formula  space group  system  functional  single-axis r.m.s. atomic displacement √⟨u²⟩ of Na at T = 298 K (r2SCAN with van der Waals correction) [Å]
NaCsTe  No. 129  element: Na  r2SCAN+rVV10, harmonic  0.160